We ran HSE06 on KEuFeO3 [Cmcm] and found that its calculated band gap in one spin channel is 4.16 eV.